DFT results

compound  symmetry  method  result
Eu-Ir-In compound EuIrIn4  Cmcm  r²SCAN  DOS at EF with SOC 0.66 per eV per atom
La6As2Te3Se  C2/m  r2SCAN+rVV10  DOS at EF with SOC 0.42 per eV per atom
Pt-Cu compound Pt4Cu  R-3m  r²SCAN  DOS at EF with SOC 1.08 per eV per atom; cohesive energy per atom with spin-orbit coupling (SOC) 4.96 eV per atom
Sr-Ir-Cu compound Sr3IrCu  Pmmn  r²SCAN  DOS at EF with SOC 0.27 per eV per atom
LiTlTiTe3 (lithium thallium titanium telluride)  P2_1/m  r2SCAN+rVV10  DOS at EF with SOC 0.04 per eV per atom
Ca4Pt2AgAu  R-3m  r²SCAN  DOS at EF with SOC 0.50 per eV per atom
Ti-Pd-Au compound TiPd12Au3  P4/mmm  r²SCAN  DOS at EF with SOC 1.03 per eV per atom
HgIn4Te3 (mercury indium telluride)  P2/c  r2SCAN+rVV10  DOS at EF with SOC 0.31 per eV per atom
Ta-V-Rh compound Ta5VRh2  P-4m2  r²SCAN  DOS at EF with SOC 0.43 per eV per atom; cohesive energy per atom with spin-orbit coupling (SOC) 6.93 eV per atom
DyAgSb2 (dysprosium silver antimonide)  P4/nmm  r²SCAN  DOS at EF with SOC 0.28 per eV per atom
Y3Ag4Sn2Si2 (yttrium silver tin silicide)  Immm  r²SCAN  DOS at EF with SOC 0.23 per eV per atom
CdSnSbAs  R3m  r2SCAN+rVV10  DOS at EF with SOC 0.016 per eV per atom
Sr6AlSb2 (strontium aluminum antimonide)  P-62m  r2SCAN+rVV10  DOS at EF with SOC 0.32 per eV per atom
Li-Ag-Sn compound Li2AgSn2  I4_1/amd  r²SCAN  DOS at EF with SOC 0.22 per eV per atom
CaYIr2Ga  Imm2  r²SCAN  DOS at EF with SOC 0.54 per eV per atom
LaPt5Si3  Cmcm  r²SCAN  DOS at EF with SOC 0.30 per eV per atom; cohesive energy per atom with spin-orbit coupling (SOC) 5.78 eV per atom